| Crystal | Symmetry | System | Functional | Direction-averaged κ_L for 50 nm grains at 300 K from the phonon BTE with an MLIP [W m⁻¹ K⁻¹] |
|---|---|---|---|---|
| tetragonal ordered Cd0.5Zn0.5Se | P-4m2, #115 | temperature: 300, grain: 50 | Boltzmann equation in PET-MAD, on a structure that the potential relaxed and DFT didn't | 3.01 |